First-principles data

Calculations on the H$_\text{i}$ defect in CsAg$_5$Te$_3$ in P4$_2$/mnm with HSE06 yield an ε(0/+1) − E$_v$ of 0.51 eV and a donor ionization energy (0/+1) of 0.01 eV.

With r2SCAN, we obtain for SrMnSbF in P4/nmm a ⟨q$_{Bader}$⟩(Sr) of 1.61 e, a ⟨q$_{Bader}$⟩(Mn) of 0.65 e, a ⟨q$_{Bader}$⟩(Sb) of -1.38 e and a ⟨q$_{Bader}$⟩(F) of -0.88 e.

Calculations on LiLaNpO$_5$ in C2/c with r2SCAN+U yield a minimum Li–O interatomic distance of 1.97 angstrom, a minimum Np–O interatomic distance of 1.98 angstrom and a minimum La–O interatomic distance of 2.35 angstrom.

With r2SCAN, we obtain for Mg$_4$Au$_2$Sn in R$\bar{3}$m an Au 5d electron count per atom (filled states) of 9.8, an Au 5d-band center vs. E$_F$ (occupied states) of -5.16 eV, a Sn 5s electron count per atom (filled states) of 1.8, a Sn 5s-band center vs. E$_F$ (occupied states) of -7.47 eV, a Sn 5p electron count per atom (filled states) of 4.0 and a Sn 5p-band center vs. E$_F$ (occupied states) of -2.90 eV.

With r2SCAN, we obtain for Pd$_2$AgGe$_4$ in R$\bar{3}$m a hyperbolic bandwidth of 0.00 eV and an interband ε$_2$ averaged over 800–2500 nm of 46.

Calculations on Ti$_2$Si$_2$AsSe in P4mm with r2SCAN yield a bulk modulus B of 125 GPa.

With PBEsol, we obtain for Ti$_2$Co$_4$Al$_3$ in P$\bar{3}$m1 (remark: without LO-TO splitting) a top zone-centre optical mode of 369 cm-1.

Calculations on the (001) face of Ni$_2$Cu in I4$_1$/amd (15.7 Å film) with HISS yield a calculated band gap E$_g$ of 0.00 eV.

Calculations on V5Mn4Ir in P4/mmm with r2SCAN yield a V 3d projected DOS at the Fermi level (states/eV per V atom) of 0.61, a Mn 3d projected DOS at the Fermi level (states/eV per Mn atom) of 0.33 and an Ir 5d projected DOS at the Fermi level (states/eV per Ir atom) of 0.53.

With PET-MAD-S 1.6 (machine-learned potential), we obtain for Zn$_5$CdS$_2$Se$_4$ in P1 an isotropic shear modulus μ (Hill approximation) of 27.70 GPa, an E$_{VRH}$ of 72.40 GPa, an isotropic Poisson ratio (VRH) of 0.307, a polycrystalline longitudinal elastic wave velocity v$_l$ of 4.447 km/s, a transverse elastic wave velocity in the polycrystal of 2.348 km/s and a Debye temperature from elastic constants of 276.6 K.

With r2SCAN, we obtain for Hf$_5$Fe$_4$Ag in P4/mmm a Hf 5d electron count per atom (filled states) of 3.1, a Hf 5d-band center vs. E$_F$ (occupied states) of -2.28 eV, a Fe 3d electron count per atom (filled states) of 6.9, a Fe 3d-band center vs. E$_F$ (occupied states) of -1.64 eV, an Ag 4d electron count per atom (filled states) of 9.7 and an Ag 4d-band center vs. E$_F$ (occupied states) of -5.51 eV.

With r2SCAN+rVV10 with HSE06 band edges, we obtain for the cubic Mg$_2$Ge(111)/rhombohedral YOF(01$\bar{1}$2) heterointerface, lattice match 2 a ΔE$_v$ (film relative to the substrate) of 5.20 eV and a ΔE$_c$ (film relative to the substrate) of -1.04 eV.